{"compound": "Cu2MgAsSe4", "space_group": "I-42m, tetragonal", "method": "r²SCAN", "width of the energy range where the principal components of Re ε differ in sign [eV]": 0.00, "average interband contribution to Im(ε) in the 800–2500 nm range": 5.4}
{"compound": "La-Rh-Ga compound La3Rh2Ga3", "space_group": "P-62m, hexagonal", "method": "r²SCAN", "width of the energy range where the principal components of Re ε differ in sign [eV]": 0.00, "average interband contribution to Im(ε) in the 800–2500 nm range": 39}